DFT results

ordered Hf₀.₅Ti₀.₅O₂ (I4̄m2, no. 119)
functional: revPBE
volume of the unit cell: 158.2 Å³
number of atoms in the cell: 12

Al₄As₃P (Amm2, no. 38)
functional: GFN1-xTB (tight binding)
volume of the unit cell: 344.6 Å³
number of formula units Z: 2

F₄Li₂Pb (I422, no. 97)
functional: DFT-r2SCAN
volume of the unit cell: 180.7 Å³
number of formula units Z: 2
volume per atom: 12.91 Å³

S₂Zr₅ (C2/c, no. 15)
functional: DFT-PBEsol
volume of the unit cell: 529.8 Å³
number of atoms in the cell: 28
volume per atom: 18.92 Å³

wurtzite-stannite Cu₂GeHgS₄ (Pmn2₁, no. 31)
functional: DFT-r2SCAN
volume of the unit cell: 318.4 Å³
number of formula units Z: 2

Ti₂Y (R3̄m, no. 166)
functional: rSCAN
volume of the unit cell (hexagonal axes): 194.6 Å³
number of formula units Z: 3

ScAuAl (P-62m)
functional: DFT-r2SCAN
volume of the unit cell: 165.4 Å³
number of atoms in the cell: 9

Fe₂Ni₅Pt₄ (C2/m, no. 12)
functional: DFT-r2SCAN
volume of the unit cell: 280.3 Å³
number of formula units Z: 2

AuCaSe₃Y (P2₁/m, no. 11)
functional: DFT-r2SCAN
volume of the unit cell (Z = 2): 295.9 Å³

Cu₃GaPd₄ (Fmmm, no. 69)
functional: DFT-PBEsol
volume of the unit cell (32 atoms): 422.3 Å³

B₂CsO₆Ta (Pmn2₁, no. 31)
functional: DFT-HSE06
volume of the unit cell: 293.2 Å³
number of formula units Z: 2
volume per atom: 14.66 Å³

FeGe₃La (I4mm, no. 107)
functional: PET-OMat-S (machine-learned potential)
volume of the unit cell: 191.3 Å³
number of atoms in the cell: 10

Ga₂InSb₅Y₂ (I4mm, no. 107)
functional: MACE-MPA-0 (machine-learned potential)
volume of the unit cell: 556.4 Å³
number of atoms in the cell: 20
volume per atom: 27.82 Å³

6H-B phase of Ba₃NiO₉Sb₂
functional: DFT-PBE
volume of the unit cell: 432.0 Å³
number of atoms in the cell: 30

Al₄F₃N₃ (C2, no. 5)
functional: SevenNet-0 (machine-learned potential)
volume of the unit cell (20 atoms): 195.4 Å³

MgTe (Fm-3m)
functional: LAK
volume of the unit cell: 216.7 Å³
number of atoms in the cell: 8
volume per atom: 27.09 Å³